Task: estimate the r2SCAN result for Ga3Sc5 in #140.
Answer: ρ 4.33 g/cm³, E_compound − E_competing phases 18 meV atom⁻¹, cohesive energy per atom 4.17 eV per atom and density of states at the Fermi level 0.71 per eV per atom

Task: estimate the PBEsol result for Mo2Ta in #139.
Answer: ρ 12.89 g/cm³, average nearest-neighbor distance ⟨d_NN⟩ 2.729 Å, a-axis lattice constant 3.169 Å, lattice parameter c 9.565 Å and Mo-site bond length averaged over the 10 nearest neighbours 2.824 Å

Task: estimate the r2SCAN result for PdSr5Zn4 in #2.
Answer: ρ 4.39 g/cm³, cohesive energy per atom 2.19 eV per atom and density of states at the Fermi level 0.66 per eV per atom

Task: estimate the r2SCAN result for AlReSi in #42.
Answer: ρ 9.94 g/cm³, E_compound − E_competing phases 36 meV atom⁻¹ and cohesive energy per atom 5.70 eV per atom

Q: What does r2SCAN give for calcite-type zinc(II) carbonate?
A: The ρ is 4.46 g/cm³, the E_compound − E_competing phases is -101 meV atom⁻¹ and the cohesive energy per atom is 5.10 eV per atom.
Measurements on it find a density of 4440 kg/m³.

Q: What does r2SCAN give for La3Ru2Si3 in #63?
A: The ρ is 6.59 g/cm³, the E_compound − E_competing phases is 93 meV atom⁻¹, the cohesive energy per atom is 5.55 eV per atom and the density of states at the Fermi level is 0.58 per eV per atom.

Task: estimate the r2SCAN result for As3F2Li3Sr4 in #160.
Answer: ρ 4.00 g/cm³, E_compound − E_competing phases 46 meV atom⁻¹ and cohesive energy per atom 3.78 eV per atom

Task: estimate the PBE result for O2RbSc in #166.
Answer: ρ 4.50 g/cm³, E_compound − E_competing phases -5 meV atom⁻¹ and cohesive energy per atom 5.43 eV per atom

Q: What does r²SCAN+rVV10 give for cesium hexabromotellurate(IV) in #164?
A: The ρ is 4.51 g/cm³, the E_compound − E_competing phases is 27 meV atom⁻¹ and the cohesive energy per atom is 2.66 eV per atom.

Task: estimate the r²SCAN+rVV10 result for Sb2TeY in #129.
Answer: ρ 6.64 g/cm³, E_compound − E_competing phases 159 meV atom⁻¹, cohesive energy per atom 3.94 eV per atom and density of states at the Fermi level 0.58 per eV per atom

Task: estimate the r²SCAN+rVV10 result for YScH4Cl2 in Pm.
Answer: ρ 3.30 g/cm³, E_compound − E_competing phases 79 meV atom⁻¹ and cohesive energy per atom 3.86 eV per atom

Q: What does r²SCAN+rVV10 give for Ag2RaSnTe4 in #40?
A: The ρ is 6.28 g/cm³, the E_compound − E_competing phases is 12 meV atom⁻¹ and the cohesive energy per atom is 3.32 eV per atom.

Task: estimate the r²SCAN+rVV10 result for NaMnP in P4/nmm.
Answer: ρ 3.27 g/cm³ and cohesive energy per atom 3.41 eV per atom
Measurements on it find a density of 3.13 g/cm³ (Cu2Sb type, measured density).

Task: estimate the r2SCAN result for Ag2Se3Tl4 in #12.
Answer: ρ 8.44 g/cm³, E_compound − E_competing phases 17 meV atom⁻¹ and cohesive energy per atom 2.75 eV per atom

Task: estimate the r²SCAN+rVV10 result for Ba2CuO6Te in #139.
Answer: ρ 6.95 g/cm³, E_compound − E_competing phases -20 meV atom⁻¹ and cohesive energy per atom 4.90 eV per atom

Task: estimate the r2SCAN result for ReTaTi in #107.
Answer: ρ 14.19 g/cm³, E_compound − E_competing phases 34 meV atom⁻¹, cohesive energy per atom 7.07 eV per atom and density of states at the Fermi level 0.83 per eV per atom

Q: What does r2SCAN give for CrInO6Te in #102?
A: The ρ is 6.34 g/cm³, the E_compound − E_competing phases is 40 meV atom⁻¹ and the cohesive energy per atom is 4.49 eV per atom.

Q: What does r2SCAN give for fluorite-type cobalt(II) hydride?
A: The ρ is 6.06 g/cm³, the E_compound − E_competing phases is 148 meV atom⁻¹, the cohesive energy per atom is 2.98 eV per atom and the density of states at the Fermi level is 0.35 per eV per atom.

Task: estimate the r2SCAN result for BaCuB2O5 in C2.
Answer: ρ 4.24 g/cm³, E_compound − E_competing phases 15 meV atom⁻¹ and cohesive energy per atom 6.02 eV per atom

Task: estimate the PBEsol result for Fe2NbSb2V in #115.
Answer: ρ 8.441 g/cm³, average nearest-neighbor distance ⟨d_NN⟩ 2.511 Å, average distance from Nb to its 4 nearest neighbors 2.534 Å and average distance from V to its 4 nearest neighbors 2.500 Å

Q: What does r²SCAN+rVV10 give for TlAsTe2 in R-3m?
A: The ρ is 7.33 g/cm³, the E_compound − E_competing phases is 18 meV atom⁻¹ and the cohesive energy per atom is 2.73 eV per atom.

Q: What does r2SCAN give for TlLaOSe in R-3m?
A: The ρ is 7.10 g/cm³, the E_compound − E_competing phases is 7 meV atom⁻¹ and the cohesive energy per atom is 5.13 eV per atom.

Task: estimate the r2SCAN result for lithium zinc orthogermanate in #7.
Answer: ρ 4.16 g/cm³ and cohesive energy per atom 4.53 eV per atom

Q: What does r2SCAN give for LuPtSi in Pnma?
A: The ρ is 12.44 g/cm³, the E_compound − E_competing phases is -44 meV atom⁻¹, the cohesive energy per atom is 6.16 eV per atom and the density of states at the Fermi level is 0.35 per eV per atom.